DFT results

Ta2VMoO6 [R3]
functional: r²SCAN
remark: another spin order may be lower
net magnetic moment: 3.01 μB per formula unit

Al6Co6Ti [P6/mmm, No. 191]
functional: PBEsol
remark: another spin order may be lower
net magnetic moment: 2.00 μB per formula unit

InPd2Pu2 [P4/mbm, No. 127]
functional: PBEsol
remark: not the ground state
net magnetic moment: 10.87 μB per formula unit

Mn2TaSi2 [Pbcm]
functional: PBE
net magnetic moment: 0.00 μB per formula unit

CuDyTl2Cl6 [Fm-3m, No. 225]
functional: PBEsol
remark: another spin order may be lower
net magnetic moment: 5.0 μB per formula unit

CoRhAs [Pnma, No. 62]
functional: PBE
net magnetic moment: 0.43 μB per formula unit

MnNbSe5 [P21/m]
functional: r²SCAN+rVV10
remark: the magnetic order is undecided
net magnetic moment: 3.72 μB per formula unit

Ni4Ga2Ge5 [R-3m]
functional: r²SCAN
net magnetic moment: 0.00 μB per formula unit

Nb2NiSr3O9 [P-3m1, No. 164]
functional: PBE+U
remark: other calculations of this phase find no net moment
net magnetic moment: 2.00 μB per formula unit

SrEuNiO2Br2 [I4mm]
functional: r²SCAN+U
net magnetic moment: 0.00 μB per formula unit

NiZrHf [P4/mbm, No. 127]
functional: PBE
net magnetic moment: 0.00 μB per formula unit

NiPd13Cu18 [Fm-3m]
functional: r²SCAN
remark: the magnetic order is undecided
net magnetic moment: 0.31 μB per formula unit

Bi2SbSe3 [P-3m1, No. 164]
functional: r²SCAN+rVV10
net magnetic moment: 0.00 μB per formula unit

KF [Pm-3m]
functional: r²SCAN+rVV10
net magnetic moment: 0.00 μB per formula unit

NiPt6Ru [P4/mmm, No. 123]
functional: optB88-vdW
remark: another spin order may be lower
net magnetic moment: 0.62 μB per formula unit

Sn3NiO2F10 [C2/m, No. 12]
functional: PBE+U
remark: another spin order may be lower
net magnetic moment: 2.00 μB per formula unit